First-principles data

- InAlAsSb (P3m1): PET-OMat-S (machine-learned potential) unit-cell volume 119.4 Å³, number of formula units Z 1, volume per atom 29.86 Å³